Simulation summary

Fe₂RuP (I4̄) was studied in DFT-r2SCAN, where its density equals 8.23 g/cm³, its energy above competing phases equals 33 meV/atom, its cohesive energy equals 5.04 eV/atom and its states at Fermi level equals 0.63 per eV per atom.
Within r2SCAN+rVV10, NaAcBi₂Te (P4/nmm) is found to have a density of 8.25 g/cm³, an energy above competing phases of 5 meV/atom, a cohesive energy of 3.53 eV/atom and a states at Fermi level of 0.36 per eV per atom.
Within DFT-r2SCAN, W₂FeCoSi₂ (Ama2) is found to have a density of 12.14 g/cm³, a cohesive energy of 6.06 eV/atom and a states at Fermi level of 0.51 per eV per atom.
Ba₃GaS₄Cl (I4/mcm) was studied in DFT-r2SCAN, where its density equals 4.38 g/cm³, its energy above competing phases equals 10 meV/atom and its cohesive energy equals 4.61 eV/atom.
Within r2SCAN+D4, SbSBr (P3m1) is found to have a density of 4.55 g/cm³ and an energy above competing phases of 95 meV/atom. Experiment gives SbSBr (Pnma) a density of 4.94 g/cm³ (298 K, X-ray).
Within DFT-r2SCAN, Li₂CuNbS₄ (P3₁) is found to have a density of 2.50 g/cm³, an energy above competing phases of 36 meV/atom and a cohesive energy of 4.27 eV/atom.
CaSc2S4 (Pnma) was studied in DFT-r2SCAN, where its density equals 2.93 g/cm³, its energy above competing phases equals -1 meV/atom and its cohesive energy equals 5.41 eV/atom.
Fe₂Cr₂O₅F₃ (Amm2) was studied in r2SCAN+U, where its density equals 4.67 g/cm³, its energy above competing phases equals 78 meV/atom and its states at Fermi level equals 0.13 per eV per atom.
Ba(N3)Cl (P21/m) was studied in DFT-r2SCAN, where its density equals 3.67 g/cm³, its energy above competing phases equals 17 meV/atom and its cohesive energy equals 4.62 eV/atom.
Within DFT-r2SCAN, Rb₂MgPb (P4/nmm) is found to have a density of 3.43 g/cm³, an energy above competing phases of 2 meV/atom, a cohesive energy of 1.69 eV/atom and a states at Fermi level of 0.78 per eV per atom.
Within vdW-DF3-opt2, SbTe₂ (P3̄m1) is found to have a density of 6.59 g/cm³, an energy above competing phases of 57 meV/atom and a states at Fermi level of 0.71 per eV per atom.
Within DFT-PBEsol, Th₄GeAs₃ (Pm3̄m) is found to have a density of 9.60 g/cm³ and a states at Fermi level of 0.54 per eV per atom.
MgAl₂Se₄ (R3̄m) was studied in r2SCAN+rVV10, where its density equals 3.90 g/cm³, its energy above competing phases equals 23 meV/atom and its cohesive energy equals 4.00 eV/atom.
HfTaC₂ (P4/nmm) (2:2 superlattice) was studied in DFT-PBEsol, where its density equals 13.81 g/cm³, its mean distance to the nearest neighbour equals 2.222 Å, its lattice constant a equals 3.195 Å, its lattice constant c equals 9.032 Å, its mean distance from Ta to its 6 nearest neighbours equals 2.244 Å and its mean distance from Hf to its 6 nearest neighbours equals 2.275 Å. Measurements on Ta0.5Hf0.5C (alloy, rock salt, Fm-3m) find a density of 13.6 g/cm³ (X-ray diffraction).
Within DFT-r2SCAN, defect chalcopyrite ZnGa₂S₄ is found to have a density of 3.77 g/cm³ and an energy above competing phases of -30 meV/atom. Experimentally, it has a density of 3.8 g/cm³ (defect chalcopyrite, structure uncertain).
Within r2SCAN+U, Li₄Mo₅O₁₀ (P1̄) is found to have a density of 5.40 g/cm³ and an energy above competing phases of 44 meV/atom.
δ-TiH₂ (under biaxial strain of +2% in the (001) plane) was studied in DFT-r2SCAN, where its density equals 3.904 g/cm³, its mean distance to the nearest neighbour equals 1.905 Å, its shortest distance from H to its first shell of neighbours equals 1.905 Å, its longest distance from H to its first shell of neighbours equals 1.905 Å and its strain normal to the (001) plane equals -4.543 %. When unstrained TiH2 (fcc, Fm-3m) is measured, the density is 3.752 g/cm³.
Within DFT-r2SCAN, NaMg₂Au₄ (I4/mmm) is found to have a density of 10.62 g/cm³, an energy above competing phases of 69 meV/atom, a cohesive energy of 3.04 eV/atom and a states at Fermi level of 0.21 per eV per atom.
Ta4NbB5 (Cmcm) was studied in DFT-PBE, where its density equals 12.71 g/cm³, its energy above competing phases equals -2 meV/atom, its cohesive energy equals 7.90 eV/atom and its states at Fermi level equals 0.23 per eV per atom.
Within DFT-PBEsol, O3-NaScO₂ is found to have a density of 3.59 g/cm³.
Within r2SCAN+rVV10, BiRhBr (P2₁/c) is found to have a density of 9.25 g/cm³, an energy above competing phases of 261 meV/atom, a cohesive energy of 3.47 eV/atom and a states at Fermi level of 0.23 per eV per atom.
Within DFT-r2SCAN, TmRuGa₃ (Pm3̄m) is found to have a density of 9.40 g/cm³, an energy above competing phases of -10 meV/atom and a states at Fermi level of 0.342 per eV per atom.
Within r2SCAN+rVV10, RbLiSb₂O₆ (P6₃/mcm) is found to have a density of 4.56 g/cm³ and a cohesive energy of 4.36 eV/atom.
Within DFT-r2SCAN, LaRh₂Al (R3̄m) is found to have a density of 8.51 g/cm³, a cohesive energy of 5.52 eV/atom and a states at Fermi level of 0.458 per eV per atom.
Within DFT-r2SCAN, CuB₅Se₄ (I4̄) is found to have a density of 5.22 g/cm³ and a cohesive energy of 4.41 eV/atom.
Within DFT-r2SCAN, TiPN₃ (Amm2) is found to have a density of 3.15 g/cm³ and a cohesive energy of 5.46 eV/atom.
CaZnIn (P6₃/mmc) was studied in DFT-r2SCAN, where its density equals 5.12 g/cm³, its cohesive energy equals 2.43 eV/atom and its states at Fermi level equals 0.339 per eV per atom.
Within DFT-PBE, MnSi2P4 (Cm) is found to have a density of 3.51 g/cm³, an energy above competing phases of 82 meV/atom, a cohesive energy of 4.07 eV/atom and a states at Fermi level of 0.29 per eV per atom.
LiNiFe4O8 (R3m) was studied in r2SCAN+U, where its density equals 4.84 g/cm³ and its energy above competing phases equals 65 meV/atom.
Nb₈C₄Te₇ (P3m1) was studied in DFT-PBE, where its density equals 6.67 g/cm³, its energy above competing phases equals 45 meV/atom, its cohesive energy equals 5.98 eV/atom and its states at Fermi level equals 0.26 per eV per atom.
Gd₂NiCu (Amm2) was studied in DFT-r2SCAN, where its density equals 8.57 g/cm³, its energy above competing phases equals 2 meV/atom, its cohesive energy equals 4.39 eV/atom and its states at Fermi level equals 0.78 per eV per atom.
Within DFT-PBE, BaMoRe₂As₃ (Pm) is found to have a density of 8.71 g/cm³, an energy above competing phases of -42 meV/atom, a cohesive energy of 5.16 eV/atom and a states at Fermi level of 0.10 per eV per atom.